Simulation summary

WC predicts that a (101)-oriented La4YAu5 surface (P4/mmm) (slab thickness = 14.4 Å) has a density of electronic states g(E) within roughly 0.2 eV on either side of the Fermi level of 0.863 states/eV per atom.
r2SCAN+U gives BaTi10O20 (P-1) an opposite-spin valence band edge below the VBM of 2.76 eV and an opposite-spin conduction band edge above the CBM of 0.04 eV.
r2SCAN predicts that Sc3Hf2Co2 (C2/m) has a shear modulus of elasticity of 41.2 GPa, a modulus of elasticity of 107 GPa, a transverse contraction ratio of 0.30, a calculated density of 7.53 g cm⁻³, a bulk modulus (K) of 86.7 GPa and a universal anisotropy index A^U of 0.16.
HSE06 predicts that Ca3Pa2MgP6 (C2/m) has a computed min. direct gap of 1.53 eV, a computed band gap including spin-orbit coupling of 1.43 eV and a computed Eg^dir (with SOC) of 1.50 eV.
r2SCAN+rVV10 predicts that TlDyTe2 (R-3m) (remark: 4f levels left out) has an E_hull of 0.0 meV atom⁻¹, a calculated density of 7.62 g cm⁻³ and a formation energy E_f calculated with spin–orbit coupling (SOC) of -1.198 eV per atom. In the lab, it shows a density of 7.39 g/cm³ (α-NaFeO2 type, X-ray density).
r2SCAN+rVV10 predicts that C3H5LiO4 (P21/c) has a valence-band density-of-states effective mass of 8.9 m_e, an effective density of states for holes at room temperature of 6.7e+20 cm⁻³ and a VB1–VB2 splitting of 0.00 eV.
r2SCAN gives Ni2CoGe (P4/mmm) a minimum cobalt–germanium bond distance d_min of 2.52 angstrom and a nearest-neighbour Ni–Ni distance of 2.52 angstrom.
r2SCAN predicts that Pd2ZrSb (P63/mmc) has a Pd-site Vzz of -4.49 ×10²¹ V/m², a ηQ(Pd) of 0.00, a magnitude of the Pd quadrupole coupling constant of 71.7 MHz, a highest ν_NQR(Pd) of 21.5 MHz, a Zr-site Vzz of -1.89 ×10²¹ V/m² and a ηQ(Zr) of 0.00.
r2SCAN gives YCu4P2 (P42/mnm) a bulk elastic modulus of 132 GPa.
r2SCAN predicts that MgZnO2 (P3m1) (at T = 600 K) has a κph of 20 W m⁻¹ K⁻¹, a κ_lat without phonon-isotope scattering of 21 W m⁻¹ K⁻¹, a lattice contribution to the thermal conductivity with 100 nm grains of 14 W m⁻¹ K⁻¹, a lattice contribution to the thermal diffusivity of 6.2 mm²/s, a heat capacity at constant volume (Cv) of 3.26 MJ/(m³ K) and an anharmonic linewidth/frequency (heat-capacity-weighted, %) of 2.1.
r2SCAN gives La3Sc2Ga4 (C2/m) a mean atoms-in-molecules (AIM) basin volume for La of 26.4 Å^3, a mean atoms-in-molecules (AIM) basin volume for Sc of 14.3 Å^3 and a mean atoms-in-molecules (AIM) basin volume for Ga of 31.7 Å^3.
r2SCAN + SOC predicts that CaMn2Bi2 (P-3m1) has a magnetocrystalline anisotropy constant of -2.91 MJ/m³ and a magnetic anisotropy energy (MAE) of -1.3 meV per magnetic atom.
r2SCAN predicts that Sr4NiGa3 (Pmm2) has a Ni 3d electron count per atom (filled states) of 9.1, a DOS-weighted average of E − EF over occupied Ni 3d states of -1.46 eV, a Ga 4s electron count per atom (filled states) of 1.4, a DOS-weighted average of E − EF over occupied Ga 4s states of -5.97 eV, a Ga 4p electron count per atom (filled states) of 2.9 and a DOS-weighted average of E − EF over occupied Ga 4p states of -1.52 eV.
r2SCAN+rVV10 predicts that C3H6ClN3O4 (Cmc21) has a hole effective mass along [100] of 2.4 m_e and a hole effective mass along c of 43 m_e.
HSE06 + SOC predicts that holes in barium zincate (Cmcm) has a Seebeck coefficient S at T = 600 K and doping concentration 1e+18 cm⁻³ of 732 μV/K, a Seebeck coefficient S at T = 600 K and doping concentration 1e+19 cm⁻³ of 534 μV/K, a Seebeck coefficient S at T = 600 K and doping concentration 1e+20 cm⁻³ of 336 μV/K and a Seebeck coefficient S at T = 600 K and doping concentration 1e+21 cm⁻³ of 148 μV/K.
GFN1-xTB (tight binding) predicts that SnSiGe2 (Fmm2) has a mean atomic volume of 26.7 A^3/atom.
HSE06 gives chromium nitride (Pmmn) a computed band gap of 0.00 eV.
r2SCAN predicts that a Te_B center (site 2 of 3) in hP12-tungsten diboride (P63/mmc) (substituted fraction x = 1/32) has an energy of substitution of 10.60 eV.
r2SCAN gives BaPb2IF5 (P4/nmm) an electron effective mass for density of states calculations of 0.46 m_e, a CB effective density of states at room temperature of 7.8e+18 cm⁻³, an energy offset of the second conduction band from the first of 0.38 eV, a hole effective mass mh* of 1.0 m_e, a valence-band density-of-states effective mass of 4.0 m_e and an effective density of states for holes at room temperature of 2e+20 cm⁻³.
r2SCAN gives ScZn2Si (P4/mmm) a volume-normalized absorption cross section of a small nanosphere in water (400–700 nm) of 12 μm²/μm³ and a volume-normalized absorption cross section of a small nanosphere in water (700–1350 nm) of 5.1 μm²/μm³.
r2SCAN predicts that tantalum pentoxide (Pmmn) has an axial strain εa (%) at a volume strain of 1% of 0.33, a percentage b-axis strain at 1% volumetric strain of 0.27 and a Δc/c (%) per 1% ΔV/V of 0.40.
r2SCAN+rVV10 shifted to the HSE06 gap predicts that In2SnBr2Cl2 (C2/m) has a computed energy difference ΔE (absorption onset minus band gap) of 0.04 eV, an absorption threshold for vertical transitions at α = 10 μm⁻¹ of 3.17 eV, a coefficient of direct absorption for 589 nm light of 0.00 per μm and an ideal solar conversion efficiency of a 0.5 micron thick PV cell without phonon-assisted absorption of 19.1 %.
r2SCAN+U predicts that TmMn2O5 (Pbam) has a mean atomic volume of 10.7 A^3/atom.
r2SCAN gives BaLa5In6 (P2/m) a DOS at EF of 0.70 per eV per atom.